First-principles data

At the r2SCAN level, O-form phosphorus pentoxide shows a Δa/a (%) per 1% ΔV/V of -0.06, a percentage b-axis strain at 1% volumetric strain of 0.15 and a percent change in lattice parameter c per 1% change in volume of 0.91.
According to r2SCAN, rhombohedral titanium carbide (Ti8C5) in R-3m has a Δa/a (%) per 1% ΔV/V of 0.30 and a percent change in lattice parameter c per 1% change in volume of 0.39.